An interstitial hydrogen atom in gamma-Ba4O9Ta2 [P6_3/m, hexagonal] was studied in r²SCAN with HSE06 band edges, where its (+1/-1) CTL above the VBM equals 3.44 eV and its (+1/-1) CTL below the CBM equals 2.15 eV.
Within r²SCAN+rVV10, CrNaSe4Sn [Pm, monoclinic] is found to have a site-averaged Cr spin moment (incl. induced contributions) of 3 μ_B.